Computed values

According to LAK, zinc-blende MgSe (F-43m) has a unit cell volume (Z = 4) of 212.4 Å³.
At the rVV10 level, Ga₂Ge₂Te₅ (P-3m1, #164) shows a unit-cell volume (Z = 1) of 256.9 Å³.
At the HSE06 level, Nb₆AlSn (Pm-3, #200) shows a volume of the unit cell (8 atoms) of 141.9 Å³.
At the r²SCAN+U level, CrF₂ (Pbam, #55) shows a conventional cell volume of 162.8 Å³ and a number of atoms in the cell of 12.
According to r2SCAN, Cu₂ZnIn₂S₅ (C222₁, #20) has a conventional cell volume of 834.8 Å³ and a number of atoms in the cell of 40.
At the PET-OMAD-S+D3(BJ) (machine-learned potential) level, VSe2H (R3m) shows a unit cell volume (hexagonal axes, Z = 3) of 162.0 Å³.
According to r²SCAN+rVV10, Li2BeF4 (Ama2) has a cell volume (Z = 4) of 347.2 Å³.
At the r²SCAN+U level, CuMn2SnCl8 (P2/m) shows a unit cell volume of 288.2 Å³ and a number of formula units Z of 1.
According to HSE06, CaIrPtSi₂ (P4/nmm, #129) has a unit cell volume (Z = 2) of 169.3 Å³.
At the SevenNet-0 (machine-learned potential) level, Sr₂RuSnO₆ (I4/m, #87) shows a unit cell volume of 265.5 Å³ and a number of atoms in the cell of 20.
According to r²SCAN+D3(BJ), Ba2TaO4 (I4/mmm) has a unit cell volume (Z = 2) of 222.0 Å³ and a volume per atom of 15.86 Å³.
At the r2SCAN level, ScTe (Fm-3m, #225) shows a unit cell volume of 204.6 Å³, a number of atoms in the cell of 8 and a volume per atom of 25.58 Å³.
According to Stillinger-Weber (force field), Zn₂SeTe (P3m1, #156) has a cell volume (4 atoms) of 102.6 Å³.
According to SevenNet-l3i5 (machine-learned potential), Ag₂PbO₂ (C2/c, #15) has a unit-cell volume of 374.1 Å³, a number of atoms in the cell of 20 and a volume per atom of 18.71 Å³.
According to PBE+D3(BJ), PtSeTe (P3m1) has a unit cell volume of 65.44 Å³ and a number of formula units Z of 1.
At the r2SCAN level, Sc₃GaO (Pmmm, #47) shows a cell volume (5 atoms) of 83.95 Å³ and a volume per atom of 16.79 Å³.
At the r2SCAN level, KTlLa₄O₄Te₃ (P4/mmm, #123) shows a cell volume V (26 atoms) of 650.8 Å³.
At the r2SCAN level, Na3LaAl2P4 (P2/c) shows a unit-cell volume of 448.0 Å³ and a number of atoms in the cell of 20.
According to r2SCAN, NiFeO₃ (R3, #146) has a volume of the conventional unit cell (hexagonal axes, Z = 6) of 281.7 Å³.
At the PET-OMat-S (machine-learned potential) level, TiNb (Imma) shows a cell volume of 141.9 Å³, a number of atoms in the cell of 8 and a volume per atom of 17.74 Å³.
According to AM05, HfZr₃Pt₂ (P4mm, #99) has a volume of the conventional unit cell (6 atoms) of 115.0 Å³ and a volume per atom of 19.16 Å³.
At the PBEsol level, MgScRuIrZn2 (P1) shows a volume of the conventional unit cell (Z = 2) of 180.1 Å³.
According to PBEsol, TaVN2 (P3m1) has a unit cell volume (4 atoms) of 46.41 Å³.
At the r2SCAN level, Ag₆TlPo₄ (I4/mmm, #139) shows a cell volume V (Z = 2) of 615.3 Å³.